tetragonal AsCuGeHf in P4/nmm
functional: r2SCAN
increase in Raman shift of the highest-energy Raman-allowed mode under a linear compression of 1%: 14.9 1/cm